Simulation summary

Zn₂Ge₃O₈ in P4₃32
functional: PBEsol-1/2
difference between the minimum direct gap and the fundamental gap in PBEsol-1/2: 0.00 eV